trigonal RbZnCrCl6 (rubidium zinc chromium chloride) (space group No. 149) was studied in r2SCAN+U+rVV10, where its energy above the convex hull equals 37 meV atom⁻¹ and its density equals 2.82 g/cc.
Within r2SCAN, orthorhombic intermetallic Nb12MoAl3 (space group No. 47) is found to have a bare plasma frequency ω_pl of 2.90 eV, a Fermi-surface rms average of v_F of 2.44 ×10⁵ m/s, an interconnect figure of merit ρλ of 15.5 ×10⁻¹⁶ Ω m², a lowest plasma frequency ω_p of 2.66 eV, a largest intraband plasma frequency of 3.06 eV and a ρλ along the most favorable axis of 14.0 ×10⁻¹⁶ Ω m².
RbCaSb (space group P4/nmm) was studied in HSE06, where its heat of formation equals -0.9 eV/atom.
Within r2SCAN, monoclinic intermetallic YHfPt2 (space group No. 11) is found to have an unscreened Drude plasma frequency ħω_p of 3.63 eV, a minimum unscreened plasma energy over polarizations of 2.89 eV, a lowest plasmon energy ħω_pl of 13.62 eV, a negative of the ratio of the real to the imaginary part of the permittivity at 633 nm of 0.13, a solar absorptance of an opaque sample of 44 % and a VLT (10 nm film) of 27 %.
Within r2SCAN+rVV10, CaPdBi2 (space group P4/nmm) is found to have a hyperbolic bandwidth of 0.00 eV and a mean interband ε″ (800–2500 nm) of 44.
Tl8HgO4 (space group C2/m) was studied in r2SCAN+rVV10, where its DOS at the Fermi level equals 0.007 per eV per atom.
tetragonal Cu2MnSiTe4 (space group No. 121) was studied in r2SCAN+rVV10 shifted to the HSE06 gap, where its calculated onset energy in excess of the band gap E_g equals 0.08 eV, its direct absorption onset at α = 10 μm⁻¹ equals 2.16 eV, its direct-transition absorption coefficient α(589 nm) equals 6.7 per μm and its ideal solar cell efficiency η (thickness L = 0.5 μm, direct absorption) equals 29.2 %.
monoclinic CaYCuS3 (calcium yttrium copper sulfide) (space group No. 12) was studied in HSE06, where its calculated VBM–CBM gap equals 1.6 eV.
Within r2SCAN, the (001) surface of AgCuHgSiS4 (space group I-4) (ending in Ag (out of AgCu) over 2 S, from the bulk band edges) is found to have a VBM depth below vacuum of 4.9 eV.
Within r2SCAN, tetragonal ScFe2Ge2 (scandium iron germanide) (space group No. 139) is found to have a hyperbolic bandwidth of 0.00 eV and a mean interband ε″ (800–2500 nm) of 31.
Within r2SCAN, triclinic intermetallic Sc3CrMn8 (space group No. 1) is found to have a mean Bader effective charge Q_B of Sc of 1.45 e, a mean Bader effective charge Q_B of Cr of 0.17 e and a mean Bader effective charge Q_B of Mn of -0.56 e.
Within r2SCAN+rVV10, the (10-2) surface plane of monoclinic ordered GeTe0.5Se0.5 (space group No. 6) is found to have a surface energy σ of 0.3 J m-2.
Within HSE06 + SOC, the Si0.03125Ge0.96875/Si0.96875Sn0.03125 interface, (001) orientation, at the in-plane lattice constant of Si is found to have a CBO (second layer relative to the first layer) of -0.388 eV, a VBO (first layer relative to the second layer) of 0.876 eV, a calculated E_g(first layer) of 0.483 eV and a calculated E_g(second layer) of 0.971 eV.
orthorhombic La2ThS5 (lanthanum thorium sulfide) (space group No. 62) was studied in r2SCAN, where its magnitude of C_Q(Th) equals 1029 MHz and its highest nuclear quadrupole resonance frequency of thorium equals 290 MHz.
Within r2SCAN+rVV10, LiBaYCl6 (space group P-31c) is found to have an effective mass of electrons of 3.70 m₀.
monoclinic YIn2AlSe6 (yttrium indium aluminum selenide) (space group No. 15) was studied in r2SCAN+rVV10, where its main component V_zz of the EFG tensor at Al equals -1.49 ×10²¹ V/m², its asymmetry parameter of the electric field gradient at Al equals 1, its magnitude of C_Q(Al) equals 5.28 MHz and its highest nuclear quadrupole resonance frequency of aluminum equals 1.40 MHz.
The (01-1) surface plane of α-yttrium disilicate (space group No. 2) (terminated by O over YO, from the bulk band edges) was studied in r2SCAN, where its surface EA equals 1.3 eV.
The (110) surface plane of monoclinic AgAlTeSe (space group No. 9) was studied in r2SCAN, where its surface energy σ equals 0.4 J m-2.
Within r2SCAN, hexagonal intermetallic LaAgIn (space group No. 187) is found to have an ε_2 at 0.5 eV excluding the intraband (Drude) term of 22, an ε_2 at 0.75 eV excluding the intraband (Drude) term of 25, an ε_2 at 1 eV excluding the intraband (Drude) term of 33, an ε_2 at 1.25 eV excluding the intraband (Drude) term of 23, an ε_2 at 1.5 eV excluding the intraband (Drude) term of 22 and an ε_2 at 2 eV excluding the intraband (Drude) term of 20.
A native O interstitial in orthorhombic Cd4OS3 (space group No. 31) was studied in r2SCAN with HSE06 band edges, where its donor level (0/+1) above E_v equals 0.86 eV and its donor level (0/+1) below E_c equals 0.90 eV.
Within LAK, Sc5Sb4Se (space group I4/m) is found to have a density of states within about 0.2 eV of the Fermi energy of 0.253 states/eV per atom.
Within HSE06+D3, TaMo2TcS8 (space group Cmcm) is found to have a mean atomic volume of 17 Å³ per atom.
Within HSE06, the (010) surface plane of triclinic Cs4MnAs2S8 (space group No. 2) (terminated by Cs over 2 S, from the bulk band edges) is found to have a surface EA of 1.7 eV.
Rb2Ta15O32 (space group R-3) was studied in r2SCAN, where its highest magnetic moment on any atom equals 0.06 μ_B, its magnetization equals 0.02 T, its absolute spin polarisation at the Fermi level equals 99 % and its E(lowest non-FM order) − E(FM) equals 9 meV per magnetic atom.
orthorhombic Sc4BiTe3 (scandium bismuth telluride) (space group No. 47) was studied in PBEsol, where its heat of formation equals -1.1 eV/atom.
Within r2SCAN, cubic intermetallic VFe2Ir (space group No. 216) is found to have a mean atomic volume of 13 Å³ per atom.
Within r2SCAN+rVV10, Cd2Ge2As3P (space group C2) (remark: without LO-TO splitting) is found to have a top zone-centre optical mode of 361 1/cm.
Within r2SCAN+SOC, rhombohedral intermetallic Mg4RhPd2Au (space group No. 166) (-1% [0001] uniaxial strain) is found to have a mean atomic volume of 16 Å³ per atom.
Within HSE06, substitutional Sn on the In site in rhombohedral CdInPSe (space group No. 160) is found to have a donor level (0/+1) above E_v of 1.35 eV and a donor level (0/+1) below E_c of 0.01 eV.
rhombohedral ZnCo3O7 (zinc cobalt oxide) (space group No. 148) was studied in r2SCAN+U, where its specific isochoric heat capacity c_v at T = 298 K equals 0.535 J g⁻¹ K⁻¹.
Within r2SCAN, monoclinic lithium tetrafluoroaurate (LiAuF4) (space group No. 15) is found to have an Au–F nearest-neighbor distance of 1.93 Å and a Li–F nearest-neighbor distance of 1.95 Å.
CaClI (space group C2/m) (-1.5% uniaxial strain along [001]) was studied in G0W0+BSE, where its E_B of the lowest-lying direct exciton equals 1.017 eV, its energy of the first bright exciton equals 6.006 eV and its index of refraction n at a wavelength of 589 nm accounting for electron-hole attraction equals 1.843.